Simulation summary

Fr$_2$ZrCdPo$_4$ (C2) | r2SCAN+rVV10 | magnetic moment per formula unit: 0.00 μB
CrS$_2$ (Pa-3) | DFT-LDA | magnetic moment per formula unit: 2.06 μB
SrEu$_2$SbBr$_3$ (P4/mmm) | r2SCAN+rVV10 | magnetic moment per formula unit: 14.0 μB
Al$_5$V$_5$O$_{20}$·H$_2$O (P1) | r²SCAN | magnetic moment per formula unit: 0.00 μB
Ti$_2$Ni$_2$GeSi (P-4m2) | r²SCAN | magnetic moment per formula unit: 0.00 μB
NaLiLu$_2$Te$_4$ (R-3m) | r2SCAN+rVV10 | magnetic moment per formula unit: 0.00 μB
HfTi$_3$O$_5$ (P-1) | r2SCAN+U | magnetic moment per formula unit: 0.00 μB
Fe$_5$O$_8$ (C2/m) | r2SCAN+U | magnetic moment per formula unit: 4.00 μB
HfZrTi$_2$V$_2$Ru$_2$ (P-4m2) | r²SCAN (remark: not the ground state) | magnetic moment per formula unit: 5.50 μB
NaMn$_2$AsTe (I4$_1$md) | r2SCAN+rVV10 | magnetic moment per formula unit: 0.00 μB
Mn4Si (C2/m) | r²SCAN | magnetic moment per formula unit: 0.00 μB
KAuBr3 (C2/m) | r²SCAN | magnetic moment per formula unit: 0.00 μB
Zr$_5$FePb$_3$ (P6$_3$/mcm) | r²SCAN | magnetic moment per formula unit: 1.05 μB
NiZn (Cmmm) | r²SCAN | magnetic moment per formula unit: 0.00 μB
KIO$_2$F$_2$ (Pca2$_1$) | r²SCAN | magnetic moment per formula unit: 0.00 μB
Bi2FeAlO6 (R-3) | LDA+U (remark: another spin order may be lower) | magnetic moment per formula unit: 5.0 μB
MgCoF$_6$ (R-3) | r²SCAN | magnetic moment per formula unit: 0.00 μB
Hg$_3$PoF$_6$ (R-3) | optB86b-vdW | magnetic moment per formula unit: 0.00 μB
Pu$_2$O$_2$Se (P-3m1) | PBEsol+U+SOC | magnetic moment per formula unit: 9.31 μB
LiAlS2 (Pna21) | GGA-PBE | magnetic moment per formula unit: 0.00 μB
Hf$_2$N$_2$Po (P-3m1) | r2SCAN+rVV10 | magnetic moment per formula unit: 0.00 μB
InTe (P6$_3$/mmc) | HSE06+D3 | magnetic moment per formula unit: 0.00 μB
Fe$_4$Co$_5$Ge (C2/m) | r²SCAN | magnetic moment per formula unit: 20.74 μB
Ti$_2$InP (P6$_3$/mmc) | r²SCAN | magnetic moment per formula unit: 0.00 μB
CrGe$_2$ (I4/mcm) | GGA-PBEsol | magnetic moment per formula unit: 0.00 μB
KTP-type KGeO(PO$_4$) | HSEsol | magnetic moment per formula unit: 0.00 μB
Cu3BrCl2 (Imm2) | r²SCAN | magnetic moment per formula unit: 0.00 μB
BaV$_{10}$O$_{17}$ (C2/c) | r2SCAN+U (remark: the magnetic order is undecided) | magnetic moment per formula unit: 10.00 μB
ZrTaNb$_4$Sn$_2$ (P-4m2) | r²SCAN | magnetic moment per formula unit: 0.00 μB
Tm$_4$Zr$_3$O$_{12}$ (P-1) | r²SCAN (remark: 4f moments left out) | magnetic moment per formula unit: 0.00 μB
NaAgCrBr$_6$ (P312) | r2SCAN+U+rVV10 | magnetic moment per formula unit: 2.00 μB
RbCo$_3$O$_6$ (C2/m) | HSE | magnetic moment per formula unit: 0.00 μB